DFT results

Formula  Space group  Theory  Result
wurtz-stannite Cu2ZnSiS4  -  r2SCAN  unit cell volume (16 atoms) 286.6 Å³
PbHgSSe  #25  PBE  cell volume (4 atoms) 113.0 Å³